Calculated properties

formula & space group & system & theory & remark & result \\
\hline
ZrZnAl & Imma, no. 74 & - & r²SCAN & - & field gradient Vzz (Zr) 0.60 ×10²¹ V/m²; field gradient's asymmetry (Zr) 0.51; quadrupole coupling size (Zr) 2.56 MHz; highest NQR line (Zr) 0.733 MHz; field gradient Vzz (Zn) 2.59 ×10²¹ V/m²; field gradient's asymmetry (Zn) 0.16 \\
amorphous Si52Al30B10Ba8 oxide & - & - & r2SCAN+rVV10 & a learned potential made the glass & electronic dielectric constant 2.38; static dielectric constant 6.24 \\
Si5C & Cm, no. 8 & Sb substitutional on Si (SbSi) (site 3 of 10), 1 out of 30 & r²SCAN & - & density of states within about 0.4 eV of the Fermi level 0.110 states/eV per atom \\
TiMoSiC3 & P3m1 & - & r²SCAN & - & lowest optical phonon at the zone centre (negative if imaginary) 73.77 cm⁻¹ \\
Al2CS & I-42d, no. 122 & free holes & HSE06 with spin–orbit coupling & - & highest power factor over relaxation time (with a coefficient of at least 100 microvolt per K, 300 K) 26 ×10¹⁰ W/(m K² s) \\
Pb3SnS3Se & Cm & neutral Pb vacancy (site 6 of 6), 48-atom cell, from the pure elements & optB86b-vdW & doubtful: it includes the strain energy of another functional's geometry & formation energy 1.79 eV \\
Ni6Ge2As & P-62m, no. 189 & - & r²SCAN & - & reflectance (450 nm) 47 %; reflectance (550 nm) 57 %; reflectance (633 nm) 60 %; reflectance (650 nm) 61 % \\
YMgCu4 & F-43m & - & r²SCAN & - & plasma frequency 4.65 eV; rms Fermi velocity 5.66 ×10⁵ m/s; resistivity times mean free path 13.2 ×10⁻¹⁶ Ω m² \\